DFT results

Sn5S2Se2Te (space group R3m, No. 160) (at 0.5 gigapascals) was studied in DFT (PBEsol), where its a-axis lattice constant equals 4.189 Å, its length of lattice vector c equals 51.04 Å, its density equals 6.056 g/cm^3, its ⟨dNN⟩ equals 2.934 Å, its smallest first-neighbour distance of tin equals 2.880 Å and its maximum distance from Sn to its first-shell neighbors equals 3.107 Å.
SnPbGe4 (space group Imm2) (+2.25% shear strain between [010] and [100]) was studied in PET-OMAD-S (machine-learned potential), where its min. optical phonon freq. at Γ (imag. as negative) equals 32.93 cm-1.
Ga on S's site in chalcopyrite AgGaS2 (space group I-42d) was studied in HSE06 hybrid DFT (remark: further charges may be stable), where its 0–0 transition energy for hole capture starting from charge state 0 equals 1.33 eV, its relaxation energy E_rel (hole capture, initial charge 0) equals 0.35 eV, its average vibrational quantum for hole capture by a center of charge 0 equals 23 meV, its Huang–Rhys factor (lower bound) for hole capture in the 0 charge state equals 15.3, its classical nonradiative hole-trapping barrier (defect charge 0 before capture) equals 0.69 eV and its luminescence peak if a centre of charge 0 captures a hole radiatively equals 0.98 eV.
Within PET-OMAD-S (machine-learned potential), Rb4BeAsP (space group R3m, No. 160) is found to have a K0 of 16 GPa.
CdZn4Te4S (space group Imm2) was studied in r2SCAN+rVV10 and r2SCAN (remark: signs depend on the cell's orientation), where its piezo constant e15 equals -0.02 C/m², its piezo constant e24 equals 0.03 C/m², its piezo constant e31 equals 0.00 C/m², its piezo constant e32 equals 0.03 C/m² and its piezo constant e33 equals 0.03 C/m².
Within r2SCAN+rVV10, KInTe2 (space group I4/mcm, No. 140) (evaluated at temperature T = 300 K) is found to have a median heat-carrier MFP of 22 nm, a median vg (heat carriers) of 1.5 km/s and a thermal-conductivity-weighted median phonon lifetime of 13 ps.
Within r2SCAN meta-GGA, Fe2Ni8B (space group Immm, No. 71) is found to have a saturation magnetic polarisation Js of 1.00 T and a Fermi-level spin polarization of -49 %.
Within r2SCAN meta-GGA, Sc3Pd4Ge4 (space group Immm, No. 71) is found to have a mean imaginary part of the interband dielectric function from 800 to 2500 nm of 21.
Within r2SCAN meta-GGA, a-Fe-B-Ta (20 at.% B and 8 at.% Ta, balance Fe) (remark: a learned potential made the glass) is found to have a density of 8.566 g/cm^3, a mean number of nearest neighbours of 12.21, an average nearest-neighbor bond length of 2.504 Å and a formation energy of 0.018 eV per atom.
Within DFT-LDA, Li2SiTe3 (space group Cc) is found to have a calculated Eg of 1.5 eV.
Within r2SCAN meta-GGA, CsGaSe2 (space group C2/c, No. 15) (at 1 gigapascals) is found to have a maximum distance from Ga to its first-shell neighbors of 2.414 Å and a (V − V0)/V0 of -6.379 %.
Within r2SCAN meta-GGA, RhVO4 (space group Pnc2, No. 30) is found to have a Bader volume averaged over Rh sites of 11.4 Å^3, a Bader volume averaged over V sites of 6.5 Å^3 and a Bader volume averaged over O sites of 10.6 Å^3.
Y3Ni4B4C3 (space group I4/mmm, No. 139) was studied in r2SCAN meta-GGA, where its Bader volume averaged over Y sites equals 13.2 Å^3, its Bader volume averaged over Ni sites equals 12.0 Å^3, its Bader volume averaged over B sites equals 6.6 Å^3 and its Bader volume averaged over C sites equals 15.6 Å^3.
Within HSE06 hybrid DFT, S on Al's site in Al5As3S3 (space group Pmm2) (site 1a at 0 0 0) is found to have a (2+/+) thermodynamic transition level above the valence band edge of 0.07 eV, a (2+/+) thermodynamic transition level below the conduction band edge of 2.24 eV, a (+/0) thermodynamic transition level above the valence band edge of 0.68 eV, a (+/0) thermodynamic transition level below the conduction band edge of 1.62 eV, a (0/−) thermodynamic transition level above the valence band edge of 1.25 eV and a (0/−) thermodynamic transition level below the conduction band edge of 1.05 eV.
Within r2SCAN meta-GGA, Pb3Mg3(TeO6)(PO4)2 (space group P321, No. 150) is found to have a band gap pressure coefficient of 4.1 meV/GPa, a calculated slope of Eg versus the natural logarithm of volume of -0.32 eV, a calculated derivative of the smallest direct gap with respect to ln V of -1.48 eV and a bulk modulus B of 77.7 GPa.
TiTa (space group P21/m, No. 11) was studied in r2SCAN meta-GGA, where its saturation magnetic polarisation Js equals 0.013 T and its Fermi-level spin polarization equals 7 %.